[r2SCAN] monoclinic Cu₂In₂SeS₃ (space group C2): copper electric field gradient (V_zz) = 1.79 ×10²¹ V/m², electric field gradient asymmetry η at the copper nucleus = 0.08, Cu quadrupolar coupling constant C_Q (absolute value) = 9.50 MHz, maximum copper nuclear quadrupole resonance (NQR) frequency = 4.75 MHz, indium electric field gradient (V_zz) = 0.64 ×10²¹ V/m², electric field gradient asymmetry η at the indium nucleus = 0.91
[r²SCAN+rVV10] Cd5SeS4 (space group I-4): D_calc = 4.98 g cm⁻³, energy relative to competing phases = 4 meV atom⁻¹, atomisation energy per atom = 2.94 eV per atom
[r2SCAN] Sr2MgIn (space group Fm-3m): σ_abs/V for a small spherical nanoparticle in water at λ = 400–700 nm = 28 μm²/μm³, σ_abs/V for a small spherical nanoparticle in water at λ = 700–1350 nm = 7.8 μm²/μm³
[r²SCAN+rVV10] monoclinic Ba₃CuU₂S₉ (space group Cm): calculated smallest direct gap = 0.33 eV, calculated energy gap including spin-orbit interaction = 0.23 eV
[PBEsol] zinc-blende GaN (space group F-43m), under uniaxial strain of +3% in the [111] direction, other dimensions fixed: ΔE vs. the undeformed cell = 11.21 meV atom⁻¹, uniaxial normal stress (compression negative) = 11.10 GPa
[r²SCAN+rVV10] AlAsBr6 (space group C2/m): occupation n_3p per Al atom = 1.6, occupation n_4s per As atom = 1.9, DOS-weighted average of E − E_VBM over occupied As 4s states = -9.33 eV, occupation n_4p per As atom = 2.5, occupation n_4p per Br atom = 5.3, DOS-weighted average of E − E_VBM over occupied Br 4p states = -1.62 eV
[BEEF-vdW, on RPBE's structures] tetragonal MgPd₂Ga(110) (space group P4/mmm): ΔE_ads of H* (DFT, BEEF-vdW) = -0.26 eV, BEEF-vdW adsorption energy of CO = -0.78 eV, ΔE_H* − ΔE_CO* (BEEF-vdW) = 0.52 eV
[r²SCAN+U and PBEsol+U] orthorhombic Co₂Mn₃O₈ (space group Pmn2₁): largest thickness-shear coupling k² = 0.2 %, maximum e_31,f = 0.12 C/m², largest energy harvesting figure of merit e_31,f²/ε = 0.15 GPa
[r2SCAN] rhombohedral HfZnPN (space group R-3m): calculated smallest direct gap = 1.37 eV, calculated energy gap including spin-orbit interaction = 0.35 eV
[HSE06] orthorhombic Zn₂SnO₄ (space group Cmmm), Sn_{Zn} (remark: further charges may be stable): transition level ε(1+/2+) measured from the VBM = 2.44 eV, transition level ε(1+/2+) measured down from the CBM = 0.05 eV, transition level ε(0/1+) measured from the VBM = 2.47 eV, transition level ε(0/1+) measured down from the CBM = 0.01 eV
[r²SCAN+U+rVV10] monoclinic MnFeCl₄ (space group C2/m): valence-band hole effective mass at an angle of 2° to a = 2.7 m₀, hole mass along the b-axis = 9.9 m₀
[r²SCAN+rVV10] triclinic PuSe₂Br₂ (space group P-1): hull distance = 44 meV atom⁻¹, atomisation energy per atom = 3.74 eV per atom, D_calc = 6.07 g cm⁻³, E_form (SOC) = -1.330 eV per atom
[HSE06] tetragonal CsKH₂I₄ (space group I422): calculated E_g = 4.6 eV
[r²SCAN shifted to the HSE06 gap] rhombohedral PtSc₇Cl₁₂ (space group R-3): refractive index in the long-wavelength limit = 2.53, ε_inf = 6.39, n at 589 nm = 2.48, Δn (long-wavelength limit) = 0.139, birefringence (λ = 589 nm) = 1.217, direct-transition absorption onset at α = 1 × 10⁴ cm⁻¹ = 1.28 eV
[r²SCAN+rVV10] Rb2KLaCl6 (space group P21/c): DOS-weighted average of E − E_VBM over occupied La 4f states = -0.37 eV, occupation n_3p per Cl atom = 5.6, DOS-weighted average of E − E_VBM over occupied Cl 3p states = -0.61 eV
[r2SCAN] orthorhombic LaAgAu (space group Immm): real permittivity ε′ at 633 nm = -7.8, imaginary part of the relative permittivity at 633 nm = 7.7